Calculated properties

Ta2Se3 [C2/m]
functional: DFT (r2SCAN)
energy above hull: 12 meV/atom
cohesive energy: 5.56 eV/atom
states at Fermi level: 0.33 per eV per atom
unenhanced Sommerfeld coefficient: 3.85 mJ/(mol K²)
density: 9.66 g/cm³
formation energy with spin-orbit coupling: -0.857 eV/atom
measured: Ta2Se3 (Mo2S3 type, P21/m): density 10.04 g/cm³ (X-ray density, X-ray diffraction)